Simulation summary

Compound & Space group & Theory & Result \\
\hline
W$_{10}$CuAg & Immm & PET-OMat-S (machine-learned potential) & volume of the conventional unit cell 385.2 Å³; number of formula units Z 2 \\
NaCl-type ThS & - & DFT (r2SCAN) & cell volume V 187.4 Å³; number of atoms in the cell 8 \\
ZrRhSb & F-43m & DFT (r2SCAN) & volume of the unit cell 249.6 Å³; number of formula units Z 4; volume per atom 20.80 Å³ \\
Te & Pm$\bar{3}$m & PBE+D3(BJ) & unit cell volume (1 atom) 31.82 Å³ \\